Computed values

| Formula | Space group | Method | Result |
|---|---|---|---|
| MgGeAs$_2$ | Pna2$_1$ | PBEsol | unit cell volume (Z = 4) 394.7 Å³; volume per atom 24.67 Å³ |
| MgCd2ZnO4 | Pm | MACE-MPA-0 (machine-learned potential) | unit cell volume 115.9 Å³; number of atoms in the cell 8 |
| KCuThS$_3$ | Cmcm | PBEsol | unit cell volume (Z = 4) 582.2 Å³ |
| In$_2$Ga$_3$AlAs$_5$P | P1 | PBE | volume of the conventional unit cell (Z = 1) 299.8 Å³ |